First-principles data

Cd3SSe2 (R3, no. 146) by MACE-MPA-0 (machine-learned potential) -> unit-cell volume (hexagonal axes, 36 atoms) 1040 Å³
Pd6Cu5In intermetallic (Cmmm, no. 65) by DFT-r2SCAN -> unit cell volume 332.9 Å³, number of atoms in the cell 24, volume per atom 13.87 Å³
Sc2HfFe9 intermetallic (R-3m, no. 166) by DFT-r2SCAN -> unit cell volume (hexagonal axes, 36 atoms) 507.2 Å³
ordered AlP0.5As0.25Sb0.25 (Amm2, no. 38) by PET-OMAD-S (machine-learned potential) -> conventional cell volume (16 atoms) 368.2 Å³
chalcopyrite magnesium silicon nitride by DFT (LDA) -> unit cell volume 165.8 Å³, number of atoms in the cell 16
rhenium boride Re2B3 (R3m, no. 160) by DFT-r2SCAN -> volume of the unit cell (hexagonal axes) 289.8 Å³, number of atoms in the cell 30
CdZnS2 (P3m1) by Stillinger-Weber (force field) -> unit-cell volume 88.62 Å³, number of formula units Z 1
SrMgZn2 intermetallic (Amm2, no. 38) by optPBE-vdW -> unit cell volume (Z = 2) 204.7 Å³, volume per atom 25.59 Å³
ThSiSe (I4/mmm) by DFT-r2SCAN -> unit cell volume (12 atoms) 284.3 Å³, volume per atom 23.69 Å³
zinc cadmium telluride ZnCd3Te4 (P-43m, no. 215) by DFT-PBEsol -> unit cell volume 258.0 Å³, number of formula units Z 1, volume per atom 32.25 Å³
1T-tin(IV) sulfide by revPBE+D3(BJ) -> conventional cell volume 64.44 Å³, number of atoms in the cell 3
Ca4Sn2S3O5 (Pm, no. 6) by PET-OMat-S+D3(BJ) (machine-learned potential) -> volume of the unit cell 243.0 Å³, number of atoms in the cell 14
BiSb3Se6 (R3m, no. 160) by PET-OMat-S+D3(BJ) (machine-learned potential) -> unit-cell volume (hexagonal axes, 30 atoms) 807.2 Å³
cesium chromium iodide Cs2CrI6 (Fm-3m, no. 225) by DFT-PBE -> unit cell volume 1596 Å³, number of formula units Z 4
ZrAsS (P4/nmm, no. 129) by DFT-r2SCAN -> unit cell volume 110.4 Å³, number of atoms in the cell 6
Ba4Ag8SnBiAs6 (I-42m, no. 121) by DFT-r2SCAN -> unit cell volume 980.5 Å³, number of atoms in the cell 40, volume per atom 24.51 Å³
cubic SrF2 (Fm-3m) by WC -> volume of the conventional unit cell (12 atoms) 190.6 Å³
tausonite (STO) by DFT-r2SCAN -> cell volume 59.80 Å³, number of formula units Z 1
ordered W0.5Mo0.5 (P21/m, no. 11) by EAM (force field) -> cell volume 63.38 Å³, number of atoms in the cell 4, volume per atom 15.84 Å³
barium scandium oxide Ba5Sc6O14 (Cmc21, no. 36) by PBE0 -> unit cell volume (Z = 4) 1843 Å³
Cd8S7Se (P3m1) by PW91 -> cell volume 416.6 Å³, number of atoms in the cell 16
Y2Si3O3N4 (P21, no. 4) by DFT-r2SCAN -> conventional cell volume 283.9 Å³, number of formula units Z 2
L12 zirconium trialuminide (Pm-3m, no. 221) by DFT-PBEsol -> unit cell volume 67.46 Å³, number of formula units Z 1
Ce3Sn5 intermetallic (Cmcm, no. 63) by DFT-r2SCAN -> volume of the unit cell (Z = 4) 906.6 Å³
iron telluride FeTe4 (Cmcm, no. 63) by r2SCAN+rVV10 -> volume of the conventional unit cell (Z = 4) 529.4 Å³
InBN2 (P3m1, no. 156) by DFT-r2SCAN -> cell volume V (Z = 1) 42.24 Å³
titanium diselenide (P42/nmc, no. 137) by DFT-PBEsol -> unit-cell volume (Z = 2) 123.5 Å³
sodium zinc antimonide (P4/nmm, no. 129) by DFT-PBE -> unit-cell volume 149.9 Å³, number of formula units Z 2, volume per atom 24.99 Å³
La5S8I15 (P1) by DFT-r2SCAN -> unit-cell volume 1149 Å³, number of formula units Z 1, volume per atom 41.02 Å³
Al2B2P3As (P3m1, no. 156) by DFT-HSE06 -> unit cell volume (8 atoms) 130.7 Å³
zirconium titanium oxide ZrTi3O8 (P1, no. 1) by SevenNet-l3i5 (machine-learned potential) -> cell volume 150.8 Å³, number of formula units Z 1
In4Se3S (P3m1, no. 156) by PET-OMat-S+D3(BJ) (machine-learned potential) -> unit cell volume 228.1 Å³, number of formula units Z 1, volume per atom 28.52 Å³